With r²SCAN+U, we obtain for the (010) surface of BiMnO(PO4) in P21/c (ending in O over O) an outer atoms move out from slab middle (O) of -0.45 Å.

Calculations on the (1 1 0) facet of Eu3Al2As4 in C2/c (Eu termination above As) with r²SCAN+rVV10 yield an outer atoms move out from slab middle (Eu) of -0.16 Å.

With r²SCAN, we obtain for the (110) surface of rock-salt YAs in Fm-3m (ending in YAs over YAs) an outer atoms move out from slab middle (Y) of -0.21 Å and an outer atoms move out from slab middle (As) of 0.07 Å.

With r²SCAN, we obtain for the (10-10) facet of FeNi3 in P63/mmc (FeNi termination above 2 Ni) an outer atoms move out from slab middle (Ni) of -0.10 Å and an outer atoms move out from slab middle (Fe) of -0.12 Å.